Computed values

Compound; Symmetry; Method; Result
NbNiGe; No. 62; DFT-PBE; conventional cell volume (12 atoms) 173.5 Å³
KAgAcScSe₄; No. 10; r2SCAN+SOC; volume of the unit cell (8 atoms) 219.8 Å³
KLaNbTiO₆; No. 216; DFT-r2SCAN; unit cell volume (Z = 4) 498.6 Å³
ZnB₂GeO₆; No. 148; r2SCAN+rVV10; "cell volume (hexagonal axes) 259.9 Å³; number of atoms in the cell 30; volume per atom 8.663 Å³"
Zn2InPTe2; Imm2; r2SCAN+rVV10; "unit-cell volume 325.8 Å³; number of atoms in the cell 12; volume per atom 27.15 Å³"
Cd4LaY; F-43m; r2SCAN+SOC; "volume of the unit cell (Z = 4) 598.9 Å³; volume per atom 24.95 Å³"
Sc₆Os₇Al₁₆; No. 225; DFT-r2SCAN; unit cell volume (Z = 4) 1879 Å³
silver tantalate; No. 189; DFT-r2SCAN; "cell volume V (20 atoms) 286.4 Å³; volume per atom 14.32 Å³"
Ir₂Co₂PtAl₅; No. 12; PET-OMat-S (machine-learned potential); "conventional cell volume (20 atoms) 264.1 Å³; volume per atom 13.21 Å³"
NiSbAsO₆; No. 163; r2SCAN+U; "conventional cell volume 190.3 Å³; number of atoms in the cell 18; volume per atom 10.57 Å³"
CuGeP₂; No. 122; DFT (LDA); unit cell volume (16 atoms) 287.5 Å³
NbSnS₂Se₂; No. 25; PBE+D3(BJ); "volume of the unit cell 263.3 Å³; number of atoms in the cell 12"
Sc₇C₂Cl₁₀; No. 12; DFT-r2SCAN; "conventional cell volume (38 atoms) 774.1 Å³; volume per atom 20.37 Å³"
perovskite potassium trifluorozincate; -; DFT-r2SCAN; "unit-cell volume 66.47 Å³; number of atoms in the cell 5"
NaAlH4; Cmcm; optB88-vdW; volume of the unit cell (Z = 4) 312.1 Å³
LiBe₂BO₄; No. 7; DFT-r2SCAN; "unit cell volume (16 atoms) 111.7 Å³; volume per atom 6.980 Å³"
RbCuZrSe₃; No. 63; BEEF-vdW; "conventional cell volume 638.2 Å³; number of formula units Z 4"
NaCuBrI; P3m1; DFT-HSE06; "conventional cell volume 127.5 Å³; number of formula units Z 1"
C15 ZrV₂; No. 227; DFT-HSE06; "conventional cell volume (24 atoms) 387.0 Å³; volume per atom 16.12 Å³"
Ce₃TaO₄Cl₆; No. 176; r2SCAN+rVV10; conventional cell volume (Z = 2) 558.3 Å³
InAl5Sb6; P31m; DFT-PBE; "unit-cell volume (12 atoms) 373.8 Å³; volume per atom 31.15 Å³"
CsBeH₃; No. 71; r2SCAN+rVV10; "unit cell volume 373.4 Å³; number of atoms in the cell 20; volume per atom 18.67 Å³"
Cd2Hg2SeTe3; P1; DFT-PBEsol; "unit cell volume 528.7 Å³; number of atoms in the cell 16"
Pd₁₅Zn₄Bi; No. 123; DFT-r2SCAN; conventional cell volume (20 atoms) 301.4 Å³
In₂SbP; No. 122; r2SCAN+rVV10; "unit cell volume 475.5 Å³; number of formula units Z 4"
MgZnSeTe; R3m; DFT-PBEsol; conventional cell volume (hexagonal axes, 12 atoms) 326.6 Å³
NiAs-type PtBi; P63/mmc; DFT-PBEsol; "unit cell volume 90.49 Å³; number of formula units Z 2"
rock salt zirconium mononitride; No. 225; DFT-r2SCAN; "unit cell volume (Z = 4) 96.45 Å³; volume per atom 12.06 Å³"
SnGeSi3; R3m; HSEsol; "conventional cell volume (hexagonal axes) 686.3 Å³; number of atoms in the cell 30"
Sr₂AuP; No. 160; DFT-PBEsol; unit cell volume (hexagonal axes, Z = 3) 365.0 Å³
ScRu₃C; No. 221; DFT-r2SCAN; unit cell volume (Z = 1) 66.75 Å³
Pb₂Mn₂CrO₉; No. 2; r2SCAN+U; "volume of the unit cell (Z = 2) 367.4 Å³; volume per atom 13.12 Å³"